First-principles data

- o-hafnium dioxide (Pca2_1, orthorhombic), Sc–Sr complex (ScHf–SrHf): HSE06 hybrid DFT (remark: the host may rearrange around Sc_Hf–Sr_Hf(+2); another spin is within 0.1 eV) defect magnetic moment μ in the q = +2 state 1 μB
- 4H-carborundum, Ti–O complex (Ti_Si–O_i): HSE06 hybrid DFT defect magnetic moment μ in the q = +1 state 1 μB, defect magnetic moment μ in the q = 0 state 0 μB, defect magnetic moment μ in the q = -2 state 0 μB